triclinic Ir₁₁Ru [P1̄] | DFT (r2SCAN) | volume of the unit cell 169.7 Å³ | number of atoms in the cell 12
Pd3TeSe [R3] | vdW-DF | volume of the unit cell (hexagonal axes, Z = 3) 335.3 Å³
monoclinic As₄Se₅ [P2₁/m] | DFT (LDA) | volume of the conventional unit cell 451.6 Å³ | number of formula units Z 2
rhombohedral CdSSeZn [R3m] | DFT (r2SCAN) | unit cell volume (hexagonal axes) 287.6 Å³ | number of formula units Z 3
HoRh2 [Fd-3m] | MS2 | unit cell volume (Z = 8) 409.2 Å³
orthorhombic AgH₅Mg₂ [Cmcm] | PET-MAD-S 1.6 (machine-learned potential) | unit cell volume (Z = 4) 341.6 Å³ | volume per atom 10.68 Å³
orthorhombic IrMnNiSn₇ [Fmm2] | DFT-PBE | cell volume V 1686 Å³ | number of atoms in the cell 80
orthorhombic HfO₈TiV₂ [C222] | MACE-MPA-0 (machine-learned potential) | unit cell volume (24 atoms) 294.1 Å³